N12-SX predicts that Al4N3P in P-43m (+2.25% biaxial strain in the (001) plane, other dimensions held) has a calculated electronic band gap of 0.54 eV.
HSE06 predicts that AgSbOSe in P4/nmm has a calculated electronic band gap of 0.67 eV.